Computed values

Compound; Space group; Case; Theory; Remark; Result
Ga3O3(PO4); R3m, no. 160; (01-11)-oriented surface; r2SCAN+rVV10; -; surface energy γ 1.67 J/m2
Fe-Al compound FeAl3; Cmcm, no. 63; -; r²SCAN; -; "Fe 3d electron count per atom (filled states) 7.2; E_F-referenced center of mass of the occupied Fe 3d partial DOS -1.54 eV; Al 3p electron count per atom (filled states) 2.2; E_F-referenced center of mass of the occupied Al 3p partial DOS -3.93 eV"
Hf5TiN5; C2/m; -; linear response in r2SCAN; -; electron-phonon coupling constant λ 0.67
Ta-Mo compound Ta3Mo8; C2/m, no. 12; -; r²SCAN; -; "ħω_p 6.53 eV; root-mean-square Fermi velocity 7.74 ×10⁵ m/s; ρ_0 × λ 9.38 ×10⁻¹⁶ Ω m²; smallest intraband plasma frequency 6.26 eV; ħω_p (max) 6.79 eV; resistivity–mean free path product along the best axis 8.85 ×10⁻¹⁶ Ω m²"
Ca4Ag2ZnIn; R-3m; -; r²SCAN; -; "zz component of the In electric-field-gradient tensor in its principal axis system 0.45 ×10²¹ V/m²; asymmetry parameter η of the In EFG tensor 0.00; size of the In NMR quadrupolar coupling C_Q 8.36 MHz; frequency of the uppermost In NQR line 1.39 MHz"
junction between InP0.8125As0.1875 and In0.875Ga0.125As0.1875P0.8125, (001) orientation, at the in-plane lattice constant of InP; -; -; HSE06 with spin–orbit coupling; -; "CBO (In0.875Ga0.125As0.1875P0.8125 − InP0.8125As0.1875) 0.011 eV; VBO (InP0.8125As0.1875 − In0.875Ga0.125As0.1875P0.8125) 0.008 eV; calculated band gap of InP0.8125As0.1875 1.166 eV; calculated band gap of In0.875Ga0.125As0.1875P0.8125 1.185 eV"
BaIn2; Imma; -; PBEsol; doubtful: the average over energy may be far from the value at the Fermi level itself, and can even change the other way; density of electronic states g(E) within roughly 0.4 eV on either side of the Fermi level 0.323 states/eV per atom
La10Ge3As3; P31m, no. 157; point defect H_i^{0}, calculated in a cell of 48 atoms; v2-sregTM; -; density of electronic states g(E) within roughly 0.4 eV on either side of the Fermi level 0.929 states/eV per atom
Ta-V-Mn compound Ta2V3Mn; R-3m, no. 166; -; r²SCAN; -; "size of the V NMR quadrupolar coupling C_Q 0.993 MHz; frequency of the uppermost V NQR line 0.212 MHz; zz component of the Mn electric-field-gradient tensor in its principal axis system -1.26 ×10²¹ V/m²; asymmetry parameter η of the Mn EFG tensor 0.00; size of the Mn NMR quadrupolar coupling C_Q 10.1 MHz; frequency of the uppermost Mn NQR line 3.02 MHz"
amorphous 73.6SnO2·22.8ZnO·3.6Ga2O3; -; -; r2SCAN+rVV10; a learned potential made the glass; "isochoric specific heat capacity from harmonic phonons at 100 K 0.169 J/g·K; isochoric specific heat capacity from harmonic phonons at 150 K 0.250 J/g·K; isochoric specific heat capacity from harmonic phonons at 200 K 0.313 J/g·K; isochoric specific heat capacity from harmonic phonons at 250 K 0.360 J/g·K; isochoric specific heat capacity from harmonic phonons at 300 K 0.395 J/g·K; isochoric specific heat capacity from harmonic phonons at 400 K 0.440 J/g·K"
ordered Cd0.5Hg0.5S; P-4m2, no. 115; at 2 gigapascals; PBEsol; -; softest optical mode frequency at q = 0 (negative if unstable) 20.64 cm-1
In2Se5 (indium selenide); I4/m, no. 87; -; WC; -; calculated bandgap 1.25 eV
ErAl3(BO3)4; R32; -; r²SCAN; -; "m*_DOS (electrons) 4.9 m₀; effective density of states at the conduction band edge at 300 K 2.7e+20 per cm³; energy difference between the first and second conduction bands 0.49 eV"
Cu2ZnSiTeS3; Cm, no. 8; point defect V_Si; HSE06; -; "(+2/+1) level relative to the valence band maximum 0.18 eV; (+2/+1) level's depth below the conduction band minimum 1.67 eV; (+1/0) level relative to the valence band maximum 0.52 eV; (+1/0) level's depth below the conduction band minimum 1.32 eV; (0/-1) level relative to the valence band maximum 0.74 eV; (0/-1) level's depth below the conduction band minimum 1.10 eV"
V-Fe-Co compound VFe4Co; P3m1, no. 156; -; phonons alone in PBEsol, with the spins held in order, at 300 K; -; "resistivity due to electron-phonon scattering at 300 K 28.71 micro-ohm cm; phonon-limited electron MFP at 300 K 3.8 nm"
RuAsSe; P2_1, no. 4; point defect V_As, 2a (0.35, 0.63, 0.38); r2SCAN with HSE06 band edges; -; "number of singly occupied orbitals in the 0 charge state 1; number of singly occupied orbitals in the -1 charge state 0.00"
SrLaCuSe3 (strontium lanthanum copper selenide); P2_1/m, no. 11; -; r2SCAN+rVV10; -; "m*_DOS (electrons) 0.77 m₀; effective density of states at the conduction band edge at 300 K 1.7e+19 per cm³; energy difference between the first and second conduction bands 0.50 eV; hole eff. mass 1.2 m₀; hole density-of-states effective mass 4.6 m₀; valence band effective density of states N_v at 300 K 2.5e+20 per cm³"
WMo2S3Se3; Cm, no. 8; -; r2SCAN+rVV10; doubtful: it includes the strain energy of another functional's geometry; formation enthalpy -0.87 eV per atom
Na2Ta5C6 (sodium tantalum carbide); R-3m, no. 166; -; r²SCAN; -; magnetic moment 0.00 Bohr magnetons per atom
Ag2Al2Se3S; C2, no. 5; holes; HSE06 with spin–orbit coupling; -; "peak thermoelectric power factor per relaxation time at 300 K 21 ×10¹⁰ W/(m K² s); peak thermoelectric power factor per relaxation time at 600 K 35 ×10¹⁰ W/(m K² s); peak thermoelectric power factor per relaxation time at 900 K 40 ×10¹⁰ W/(m K² s)"
Mg(NH3)2Br2; Pnma, no. 62; -; r2SCAN+rVV10 and r2SCAN; -; "α_e 2.05; e⁻ polaron binding energy 75 meV; polaronic electron mass 0.52 m₀; hole Fröhlich coupling constant 4.18; E_b (hole polaron) 157 meV; polaron-renormalized hole effective mass 4.0 m₀"
Ba2Zr6BCl17; I4/m, no. 87; -; r2SCAN+rVV10; -; "C11 46.4 GPa; C12 9.6 GPa; C13 11.8 GPa; C33 75.1 GPa; C44 15.4 GPa; C66 14.3 GPa"
NaPm(SeO4)2; I-4m2, no. 119; -; r²SCAN; 4f levels left out; "distance to the convex hull 0.0 meV per atom; ρ 4.52 g/cm³"
Ti-Co-Zn-Al compound TiCoZnAl; F-43m, no. 216; -; r²SCAN; -; "reflectivity at 450 nm 49 %; reflectivity at 550 nm 53 %; reflectivity at 633 nm 51 %; reflectivity at 650 nm 51 %"